DFT results

compound	symmetry	theory	result
Sc$_{4}$Ir$_{2}$Al	R-3m	r2SCAN meta-GGA	ΔE$_{hull}$ 48 meV per atom; crystal binding energy relative to isolated atoms 5.68 eV/atom; DOS(E$_{F}$) 0.53 per eV per atom; band-structure Sommerfeld coefficient γ$_{band}$ 8.75 mJ/(mol K²); mass per unit volume 7.30 g/cm^3; ΔE$_{f}$ with SOC -0.829 eV/atom
Hf$_{2}$ZrS	Cmcm	r2SCAN meta-GGA	ΔE$_{hull}$ 94 meV per atom; crystal binding energy relative to isolated atoms 6.18 eV/atom; DOS(E$_{F}$) 0.46 per eV per atom; band-structure Sommerfeld coefficient γ$_{band}$ 4.36 mJ/(mol K²); mass per unit volume 10.49 g/cm^3; ΔE$_{f}$ with SOC -0.835 eV/atom
Na$_{2}$In$_{2}$As$_{3}$	C2/m	r2SCAN+rVV10	ΔE$_{hull}$ 61 meV per atom; crystal binding energy relative to isolated atoms 2.81 eV/atom; DOS(E$_{F}$) 0.13 per eV per atom; band-structure Sommerfeld coefficient γ$_{band}$ 2.10 mJ/(mol K²); mass per unit volume 4.83 g/cm^3
Na$_{3}$InPu$_{3}$Se$_{8}$	R-3m	r2SCAN+rVV10	ΔE$_{hull}$ 38 meV per atom; crystal binding energy relative to isolated atoms 4.09 eV/atom; DOS(E$_{F}$) 0.57 per eV per atom; band-structure Sommerfeld coefficient γ$_{band}$ 20.2 mJ/(mol K²); mass per unit volume 6.33 g/cm^3; ΔE$_{f}$ with SOC -1.500 eV/atom
CuMn$_{2}$Te$_{4}$	Fd-3m	r2SCAN+rVV10	ΔE$_{hull}$ 0.0 meV per atom; crystal binding energy relative to isolated atoms 3.39 eV/atom; DOS(E$_{F}$) 0.39 per eV per atom; band-structure Sommerfeld coefficient γ$_{band}$ 6.51 mJ/(mol K²); mass per unit volume 6.40 g/cm^3; ΔE$_{f}$ with SOC -0.373 eV/atom
Na$_{4}$LiPa$_{3}$Te$_{8}$	R-3m	r2SCAN+rVV10	ΔE$_{hull}$ 24 meV per atom; crystal binding energy relative to isolated atoms 4.04 eV/atom; DOS(E$_{F}$) 0.46 per eV per atom; band-structure Sommerfeld coefficient γ$_{band}$ 17.4 mJ/(mol K²); mass per unit volume 6.01 g/cm^3; ΔE$_{f}$ with SOC -1.108 eV/atom
UTcS3	Pnma	r2SCAN meta-GGA	ΔE$_{hull}$ 35 meV per atom; crystal binding energy relative to isolated atoms 5.40 eV/atom; DOS(E$_{F}$) 0.45 per eV per atom; band-structure Sommerfeld coefficient γ$_{band}$ 5.25 mJ/(mol K²); mass per unit volume 7.79 g/cm^3; ΔE$_{f}$ with SOC -1.281 eV/atom
LuPu$_{2}$O$_{6}$	Immm	r2SCAN+U	ΔE$_{hull}$ 3 meV per atom; DOS(E$_{F}$) 0.12 per eV per atom; band-structure Sommerfeld coefficient γ$_{band}$ 2.52 mJ/(mol K²); mass per unit volume 11.17 g/cm^3; DOS at E$_{F}$ with SOC 0.13 per eV per atom